First-principles data

crystal  space group  method  result
WFe6Al5  Cmmm, no. 65  r2SCAN  single-crystal elastic constant C11 276 GPa; single-crystal elastic constant C12 7.3 GPa; single-crystal elastic constant C13 49.7 GPa; single-crystal elastic constant C22 273 GPa; single-crystal elastic constant C23 99.7 GPa; single-crystal elastic constant C33 245 GPa
Mg2Pd5Au5  C2/m, no. 12  r2SCAN  single-crystal elastic constant C11 192 GPa; single-crystal elastic constant C12 125 GPa; single-crystal elastic constant C13 128 GPa; single-crystal elastic constant C22 188 GPa; single-crystal elastic constant C23 131 GPa; single-crystal elastic constant C33 187 GPa
K2SrP4O12  I-4, no. 82  r2SCAN  single-crystal elastic constant C11 66.7 GPa; single-crystal elastic constant C12 5.0 GPa; single-crystal elastic constant C13 12.5 GPa; single-crystal elastic constant C33 64.9 GPa; single-crystal elastic constant C44 21.4 GPa; single-crystal elastic constant C66 20.2 GPa
La2PN  P2/c, no. 13  r2SCAN  single-crystal elastic constant C44 35.0 GPa; single-crystal elastic constant C55 42.5 GPa; single-crystal elastic constant C66 19.5 GPa; single-crystal elastic constant C15 -6.8 GPa; single-crystal elastic constant C25 1.4 GPa; single-crystal elastic constant C35 3.3 GPa
MgAl2Te4  I-42m, no. 121  r²SCAN+rVV10 and r²SCAN  single-crystal elastic constant C11 52.2 GPa; single-crystal elastic constant C12 37.6 GPa; single-crystal elastic constant C13 22.2 GPa; single-crystal elastic constant C33 43.0 GPa; single-crystal elastic constant C44 19.5 GPa; single-crystal elastic constant C66 33.7 GPa
KH2PO3S  Cm  r2SCAN  single-crystal elastic constant C44 11.2 GPa; single-crystal elastic constant C55 15.8 GPa; single-crystal elastic constant C66 23.9 GPa; single-crystal elastic constant C15 1.4 GPa; single-crystal elastic constant C25 -3.3 GPa; single-crystal elastic constant C35 3.2 GPa
K2Co(CO3)2·4H2O  P21/c, no. 14  r²SCAN+U+rVV10  single-crystal elastic constant C44 16.5 GPa; single-crystal elastic constant C55 11.6 GPa; single-crystal elastic constant C66 10.3 GPa; single-crystal elastic constant C15 8.2 GPa; single-crystal elastic constant C25 6.2 GPa; single-crystal elastic constant C35 -0.5 GPa
C22H24N2NiO8  P-1, no. 2  r²SCAN+rVV10  single-crystal elastic constant C24 -3.6 GPa; single-crystal elastic constant C25 9.2 GPa; single-crystal elastic constant C26 -5.2 GPa; single-crystal elastic constant C34 -18.1 GPa; single-crystal elastic constant C35 40.8 GPa; single-crystal elastic constant C36 -15.3 GPa